Calculations on a sheet of NiCuS4 (C2/c) (1 layer) with r2SCAN+rVV10 yield a cleavage energy E_cl of 0.3 J/m2.
Calculations on a 2D sheet of monoclinic Bi2Sb2S3Te3 (P2/m) (number of layers: 3) with r2SCAN+D4 yield a cleavage energy E_cl of 0.2 J/m2.
With CHGNet 0.3.0+D3(BJ) (machine-learned potential), we obtain for a sheet of MoSeTe (P63mc) (1 layer) a cleavage energy E_cl of 0.6 J/m2.
Calculations on a 2D sheet of monoclinic SnMoS3Se (C2/m) (number of layers: 2) with rVV10 yield a cleavage energy E_cl of 0.5 J/m2.
With HSE06+D3, we obtain for a sheet of Bi2SSeI2 (Pm) (1 layer) a cleavage energy E_cl of 0.1 J/m2.
Calculations on a 2D sheet of trigonal GaAlSeS (P3m1) (1 monolayer) with HSE06+D3 yield a cleavage energy E_cl of 0.2 J/m2.
With r2SCAN+D4, we obtain for a 2D sheet of monoclinic B2S2O9 (C2) (number of layers: 2) a cleavage energy E_cl of 0.2 J/m2.
With rev-vdW-DF2, we obtain for a sheet of Zr3S3Se2Te (Cm) (1 layer) a cleavage energy E_cl of 0.3 J/m2.
With HSE06+D3, we obtain for a 2D sheet of orthorhombic ZrF4 (Ccce) (1 monolayer) a cleavage energy E_cl of 0.2 J/m2.
Calculations on a 2D sheet of triclinic Bi3Sb3S4Te5 (P1) (number of layers: 2) with HSE06+D3 yield a cleavage energy E_cl of 0.2 J/m2.